{"compound": "tetragonal ordered AlP0.2As0.8", "space_group": "I-4m2", "method": "DFT-PBEsol", "elastic constant C13 [GPa]": 56.63, "elastic constant C33 [GPa]": 111.3, "elastic constant C44 [GPa]": 52.78, "Poisson's ratio (Hill average)": 0.270, "Vickers hardness (empirical estimate) [GPa]": 6.148, "longitudinal speed of sound in a polycrystal [km/s]": 6.113}
{"compound": "tetragonal AlZn2AgS4", "space_group": "I-42m", "method": "DFT-PBEsol", "elastic constant C13 [GPa]": 66.00, "elastic constant C33 [GPa]": 99.55, "elastic constant C44 [GPa]": 38.24, "Poisson's ratio (Hill average)": 0.338, "longitudinal speed of sound in a polycrystal [km/s]": 5.288, "transverse speed of sound in a polycrystal [km/s]": 2.616}
{"compound": "tetragonal InPt2Sc", "space_group": "P4/mmm", "method": "DFT-PBEsol", "elastic constant C13 [GPa]": 119.0, "elastic constant C33 [GPa]": 254.8, "elastic constant C44 [GPa]": 60.54, "Drude plasma energy (mean over directions) [eV]": 5.005, "Drude plasma energy (in the basal plane) [eV]": 6.007, "Drude plasma energy (along c) [eV]": 1.724}
{"compound": "MoFePt2", "space_group": "P4/mmm", "method": "DFT (LDA)", "elastic constant C13 [GPa]": 198.4, "elastic constant C33 [GPa]": 431.6, "elastic constant C44 [GPa]": 170.6, "highest zone-centre vibration of the computed cell [cm⁻¹]": 266.1, "largest spin moment on one atom [μB]": 2.787, "orbital moment of the most magnetic element [μB]": 0.068}
{"compound": "SrCaAsI", "space_group": "R3m", "method": "DFT-PBEsol", "elastic constant C13 [GPa]": 18.52, "elastic constant C33 [GPa]": 47.15, "elastic constant C44 [GPa]": 18.20, "Poisson's ratio (Hill average)": 0.247, "longitudinal speed of sound in a polycrystal [km/s]": 3.665, "transverse speed of sound in a polycrystal [km/s]": 2.126}
{"compound": "tetragonal Ga2MgTe4", "space_group": "I-4", "method": "DFT-PBEsol", "elastic constant C13 [GPa]": 25.17, "elastic constant C33 [GPa]": 44.78, "elastic constant C44 [GPa]": 23.65, "Poisson's ratio (Hill average)": 0.271, "longitudinal speed of sound in a polycrystal [km/s]": 3.121, "transverse speed of sound in a polycrystal [km/s]": 1.750}
{"compound": "rhombohedral Be4NaAs3", "space_group": "R-3m", "method": "DFT-PBEsol", "elastic constant C13 [GPa]": 19.49, "elastic constant C33 [GPa]": 99.99, "elastic constant C44 [GPa]": 28.30, "Poisson's ratio (Hill average)": 0.221, "longitudinal speed of sound in a polycrystal [km/s]": 5.602, "transverse speed of sound in a polycrystal [km/s]": 3.354}
{"compound": "tetragonal ordered In0.2Al0.8As0.8Sb0.2", "space_group": "I-4m2", "method": "DFT (r2SCAN)", "elastic constant C13 [GPa]": 50.23, "elastic constant C33 [GPa]": 101.1, "elastic constant C44 [GPa]": 48.76, "Poisson's ratio (Hill average)": 0.263, "Vickers hardness (empirical estimate) [GPa]": 5.764, "longitudinal speed of sound in a polycrystal [km/s]": 5.281}
{"compound": "tetragonal PtCo2Fe13", "space_group": "P4/mmm", "method": "DFT-PBEsol", "elastic constant C13 [GPa]": 164.7, "elastic constant C33 [GPa]": 285.4, "elastic constant C44 [GPa]": 132.4, "largest spin moment on one atom [μB]": 2.607, "Poisson's ratio (Hill average)": 0.298}